crystal & symmetry & functional & DOS(EF) (with SOC) [per eV per atom] \\
\hline
Sr2RhPt3In4 & P-4m2, no. 115 & r²SCAN & 0.41 \\